r2SCAN+D3 predicts that B2 ScAg [Pm-3m] has a volume of the conventional unit cell of 38.98 Å³, a number of atoms in the cell of 2 and a volume per atom of 19.49 Å³. PET-OMat-S (machine-learned potential) predicts that ordered PbSi1.5Ge2.5 [#160] has a cell volume (hexagonal axes, 30 atoms) of 782.3 Å³ and a volume per atom of 26.08 Å³.